DFT results

Q: What does r2SCAN meta-GGA give for Sc6Sn2P (P-62m)?
A: The states at Fermi level with spin-orbit coupling is 0.81 per eV per atom.

Task: estimate the r2SCAN meta-GGA result for Hf4WZn3 (P4/mmm, #123).
Answer: states at Fermi level with spin-orbit coupling 0.46 per eV per atom and cohesive energy with spin-orbit coupling 4.69 eV/atom

Task: estimate the r2SCAN meta-GGA result for V5WSi2 (P-4m2, #115).
Answer: states at Fermi level with spin-orbit coupling 1.14 per eV per atom and cohesive energy with spin-orbit coupling 5.48 eV/atom

Task: estimate the r2SCAN meta-GGA result for La2PdCu3Sn4 (P-4m2, #115).
Answer: states at Fermi level with spin-orbit coupling 0.43 per eV per atom

Q: What does r2SCAN meta-GGA give for Ta6WMo5 (Immm, #71)?
A: The states at Fermi level with spin-orbit coupling is 0.64 per eV per atom.

Q: What does r2SCAN meta-GGA give for SrAu4Ga (Cmcm, #63)?
A: The states at Fermi level with spin-orbit coupling is 0.33 per eV per atom.

Q: What does r2SCAN+rVV10 give for FrKTe4 (P4/mmm, #123)?
A: The states at Fermi level with spin-orbit coupling is 0.28 per eV per atom.

Q: What does r2SCAN meta-GGA give for Sc4Pt3In (P4/mmm)?
A: The states at Fermi level with spin-orbit coupling is 0.52 per eV per atom.

Task: estimate the r2SCAN meta-GGA result for Ca2Pt2In (C2/c, #15).
Answer: states at Fermi level with spin-orbit coupling 0.34 per eV per atom

Q: What does r2SCAN meta-GGA give for Cr2Ni9Ir (P-1, #2)?
A: The states at Fermi level with spin-orbit coupling is 1.19 per eV per atom and the cohesive energy with spin-orbit coupling is 4.52 eV/atom.

Q: What does r2SCAN meta-GGA give for Sc6FeBi2 (P-62m, #189)?
A: The states at Fermi level with spin-orbit coupling is 0.65 per eV per atom.

Q: What does r2SCAN meta-GGA give for Ce4AmN5 (I4/mmm, #139)?
A: The states at Fermi level with spin-orbit coupling is 0.89 per eV per atom.

Task: estimate the r2SCAN meta-GGA result for Ca2Rh4AgSb3 (P-4m2, #115).
Answer: states at Fermi level with spin-orbit coupling 0.56 per eV per atom

Q: What does r2SCAN+rVV10 give for Ba2GaBi4 (I4/mmm, #139)?
A: The states at Fermi level with spin-orbit coupling is 0.44 per eV per atom.

Q: What does r2SCAN meta-GGA give for Hf6MoZn5 (Cmmm, #65)?
A: The states at Fermi level with spin-orbit coupling is 0.64 per eV per atom.

Q: What does r2SCAN meta-GGA give for Au5GeSb4 (I4/mmm, #139)?
A: The states at Fermi level with spin-orbit coupling is 0.46 per eV per atom.

Q: What does r2SCAN meta-GGA give for Li3Pt2As (I4_1/amd, #141)?
A: The states at Fermi level with spin-orbit coupling is 0.25 per eV per atom.

Task: estimate the r2SCAN meta-GGA result for Y5BiP4 (R-3m, #166).
Answer: states at Fermi level with spin-orbit coupling 0.18 per eV per atom

Q: What does r2SCAN meta-GGA give for Sr6RhAu2N (P21/c)?
A: The states at Fermi level with spin-orbit coupling is 0.52 per eV per atom.

Q: What does r2SCAN meta-GGA give for CaPt2Si2 (P4/nmm, #129)?
A: The states at Fermi level with spin-orbit coupling is 0.42 per eV per atom and the cohesive energy with spin-orbit coupling is 5.34 eV/atom.

Q: What does r2SCAN+rVV10 give for kesterite-type Cu2ZnGeTe4?
A: The states at Fermi level with spin-orbit coupling is 0.02 per eV per atom.

Task: estimate the r2SCAN meta-GGA result for Sr8PdPt2 (C2/m).
Answer: states at Fermi level with spin-orbit coupling 0.50 per eV per atom

Task: estimate the r2SCAN+rVV10 result for LaMgInBi3 (P2_1/m, #11).
Answer: states at Fermi level with spin-orbit coupling 0.29 per eV per atom

Task: estimate the r2SCAN meta-GGA result for LaYAuZn (P4mm, #99).
Answer: states at Fermi level with spin-orbit coupling 0.60 per eV per atom